Computed values

Q: What does DFT-r2SCAN give for ZrSc3O (space group P4/mmm)?
A: The unscreened Drude ħω_p is 2.37 eV, the smallest principal Drude plasma energy ħω_p is 2.25 eV, the lowest plasmon energy ħω_pl is 7.73 eV, the plasmonic FOM (−Re ε/Im ε) at 633 nm is 0.14, the total solar absorptance of an opaque surface is 48 % and the luminous transmittance T_lum for a 10 nm thin film is 35 %.

Task: estimate the rVV10 result for C16H12N8Te2 (space group P-1).
Answer: average volume per atom 11 Å^3/atom

Task: estimate the r2SCAN+rVV10 result for hexagonal PrBr3(11-20)/half-Heusler YNiSb(100).
Answer: separation work 0.70 J m⁻², smallest cross-interface atomic separation 2.48 Å and interface dipole 0.45 eV

Task: estimate the PET-OMAD-S (machine-learned potential) result for Al2GaN3 (space group Amm2).
Answer: ΔHf -1.0 eV/atom

Task: estimate the DFT-r2SCAN result for GaAuTe2 (space group I-42d) (ε = +3.6% along [110], all other strain components zero).
Answer: lowest Γ-point phonon frequency excluding acoustic modes (imaginary reported as negative) 15.77 cm⁻¹

Task: estimate the DFT-PBEsol result for In2GaNAs2 (space group Imm2).
Answer: B0 75 GPa

Q: What does DFT-r2SCAN give for ZnPtZrMg (space group F-43m)?
A: The Zr 4d orbital occupancy per atom is 3.6, the centre of gravity of the occupied Zr 4d states with respect to the Fermi energy is -2.22 eV, the Pt 5d orbital occupancy per atom is 9.1, the centre of gravity of the occupied Pt 5d states with respect to the Fermi energy is -3.61 eV, the Zn 3d orbital occupancy per atom is 10 and the centre of gravity of the occupied Zn 3d states with respect to the Fermi energy is -7.47 eV.

Q: What does r2SCAN+rVV10 give for TlPuGeS3 (space group P21/m)?
A: The Tl 6s orbital occupancy per atom is 1.9, the VBM-referenced center of mass of the occupied Tl 6s partial DOS is -5.21 eV, the Tl 6p orbital occupancy per atom is 0.9, the Pu 6d orbital occupancy per atom is 2.0, the Pu 5f orbital occupancy per atom is 5.3 and the VBM-referenced center of mass of the occupied Pu 5f partial DOS is -0.68 eV.